Computed values

r2SCAN predicts that InNb₄C₂Sb in P-6m2 has a plasma energy of 4.02 eV, a root mean square (RMS) electron velocity on the Fermi surface of 5.23 ×10⁵ m/s, a resistivity–mean free path product (ρλ) of 17.1 ×10⁻¹⁶ Ω m², a lowest plasma frequency ω_p of 2.16 eV, a maximum plasma energy ħω_p of 4.68 eV and a product of resistivity and electron mean free path along the most favourable axis of 13.4 ×10⁻¹⁶ Ω m².
r2SCAN predicts that Co₄CeB₄ in P4₂/nmc has a plasma energy of 2.11 eV, a root mean square (RMS) electron velocity on the Fermi surface of 2.55 ×10⁵ m/s, a resistivity–mean free path product (ρλ) of 31.0 ×10⁻¹⁶ Ω m², a lowest plasma frequency ω_p of 1.63 eV, a maximum plasma energy ħω_p of 2.31 eV and a product of resistivity and electron mean free path along the most favourable axis of 28.3 ×10⁻¹⁶ Ω m².
r2SCAN gives GaZnMg₂ in Amm2 a plasma energy of 7.06 eV, a root mean square (RMS) electron velocity on the Fermi surface of 11.4 ×10⁵ m/s, a resistivity–mean free path product (ρλ) of 12.0 ×10⁻¹⁶ Ω m², a lowest plasma frequency ω_p of 4.93 eV, a maximum plasma energy ħω_p of 8.85 eV and a product of resistivity and electron mean free path along the most favourable axis of 8.67 ×10⁻¹⁶ Ω m².
r2SCAN gives GaCoIr₂ in Fm-3m a plasma energy of 4.91 eV, a root mean square (RMS) electron velocity on the Fermi surface of 3.16 ×10⁵ m/s, a resistivity–mean free path product (ρλ) of 11.6 ×10⁻¹⁶ Ω m² and a spin polarization P of the electric current of 84 %.
r2SCAN gives Cu₂TbLiP₂ in P-3m1 a plasma energy of 2.00 eV, a root mean square (RMS) electron velocity on the Fermi surface of 6.43 ×10⁵ m/s, a resistivity–mean free path product (ρλ) of 81.7 ×10⁻¹⁶ Ω m², a lowest plasma frequency ω_p of 1.92 eV, a maximum plasma energy ħω_p of 2.15 eV and a product of resistivity and electron mean free path along the most favourable axis of 74.8 ×10⁻¹⁶ Ω m².
r2SCAN gives AgCu₄Pd₇ in C2/m a plasma energy of 4.18 eV, a root mean square (RMS) electron velocity on the Fermi surface of 3.68 ×10⁵ m/s, a resistivity–mean free path product (ρλ) of 13.1 ×10⁻¹⁶ Ω m², a lowest plasma frequency ω_p of 3.72 eV, a maximum plasma energy ħω_p of 4.49 eV and a product of resistivity and electron mean free path along the most favourable axis of 11.1 ×10⁻¹⁶ Ω m².
r2SCAN gives Zn₄Cu₃Ir in Pmma a plasma energy of 5.78 eV, a root mean square (RMS) electron velocity on the Fermi surface of 6.97 ×10⁵ m/s, a resistivity–mean free path product (ρλ) of 11.3 ×10⁻¹⁶ Ω m², a lowest plasma frequency ω_p of 4.63 eV, a maximum plasma energy ħω_p of 6.44 eV and a product of resistivity and electron mean free path along the most favourable axis of 9.59 ×10⁻¹⁶ Ω m².
r2SCAN predicts that Zn₁₅Cu₂Ba₂ in R-3m has a plasma energy of 4.11 eV, a root mean square (RMS) electron velocity on the Fermi surface of 5.27 ×10⁵ m/s, a resistivity–mean free path product (ρλ) of 17.0 ×10⁻¹⁶ Ω m², a lowest plasma frequency ω_p of 3.74 eV, a maximum plasma energy ħω_p of 4.76 eV and a product of resistivity and electron mean free path along the most favourable axis of 13.1 ×10⁻¹⁶ Ω m².
r2SCAN predicts that Ta₆TiC₃S₆ in C2/m has a plasma energy of 3.47 eV, a root mean square (RMS) electron velocity on the Fermi surface of 4.86 ×10⁵ m/s, a resistivity–mean free path product (ρλ) of 23.5 ×10⁻¹⁶ Ω m², a lowest plasma frequency ω_p of 1.40 eV, a maximum plasma energy ħω_p of 4.13 eV and a product of resistivity and electron mean free path along the most favourable axis of 17.1 ×10⁻¹⁶ Ω m².
r2SCAN predicts that Au₇Pd₅Ba in Imm2 has a plasma energy of 3.83 eV, a root mean square (RMS) electron velocity on the Fermi surface of 5.02 ×10⁵ m/s, a resistivity–mean free path product (ρλ) of 18.4 ×10⁻¹⁶ Ω m², a lowest plasma frequency ω_p of 3.55 eV, a maximum plasma energy ħω_p of 3.97 eV and a product of resistivity and electron mean free path along the most favourable axis of 16.0 ×10⁻¹⁶ Ω m².
r2SCAN predicts that Pt₂Y₂Ca in P4/mbm has a plasma energy of 3.35 eV, a root mean square (RMS) electron velocity on the Fermi surface of 3.59 ×10⁵ m/s, a resistivity–mean free path product (ρλ) of 16.6 ×10⁻¹⁶ Ω m², a lowest plasma frequency ω_p of 3.26 eV, a maximum plasma energy ħω_p of 3.52 eV and a product of resistivity and electron mean free path along the most favourable axis of 14.7 ×10⁻¹⁶ Ω m².
r2SCAN predicts that In₄MgCuS₈ in R3m has a plasma energy of 1.23 eV, a root mean square (RMS) electron velocity on the Fermi surface of 1.92 ×10⁵ m/s, a resistivity–mean free path product (ρλ) of 68.3 ×10⁻¹⁶ Ω m², a lowest plasma frequency ω_p of 1.14 eV, a maximum plasma energy ħω_p of 1.27 eV and a product of resistivity and electron mean free path along the most favourable axis of 64.7 ×10⁻¹⁶ Ω m².
r2SCAN gives Sn₄Sc₃ in Cmcm a plasma energy of 2.78 eV, a root mean square (RMS) electron velocity on the Fermi surface of 4.23 ×10⁵ m/s, a resistivity–mean free path product (ρλ) of 28.4 ×10⁻¹⁶ Ω m², a lowest plasma frequency ω_p of 2.55 eV, a maximum plasma energy ħω_p of 3.01 eV and a product of resistivity and electron mean free path along the most favourable axis of 24.7 ×10⁻¹⁶ Ω m².
r2SCAN gives TaGeAs in P4/nmm a plasma energy of 2.64 eV, a root mean square (RMS) electron velocity on the Fermi surface of 4.11 ×10⁵ m/s, a resistivity–mean free path product (ρλ) of 31.8 ×10⁻¹⁶ Ω m², a lowest plasma frequency ω_p of 2.14 eV, a maximum plasma energy ħω_p of 2.85 eV and a product of resistivity and electron mean free path along the most favourable axis of 26.8 ×10⁻¹⁶ Ω m².
r2SCAN gives Cr₆WV₅ in Cmmm a plasma energy of 5.63 eV, a root mean square (RMS) electron velocity on the Fermi surface of 4.35 ×10⁵ m/s, a resistivity–mean free path product (ρλ) of 7.48 ×10⁻¹⁶ Ω m², a lowest plasma frequency ω_p of 5.34 eV, a maximum plasma energy ħω_p of 6.10 eV and a product of resistivity and electron mean free path along the most favourable axis of 6.34 ×10⁻¹⁶ Ω m².
r2SCAN gives Ga₄Cu₆Ca in P-6m2 a plasma energy of 5.84 eV, a root mean square (RMS) electron velocity on the Fermi surface of 7.51 ×10⁵ m/s, a resistivity–mean free path product (ρλ) of 11.7 ×10⁻¹⁶ Ω m², a lowest plasma frequency ω_p of 5.27 eV, a maximum plasma energy ħω_p of 6.85 eV and a product of resistivity and electron mean free path along the most favourable axis of 9.07 ×10⁻¹⁶ Ω m².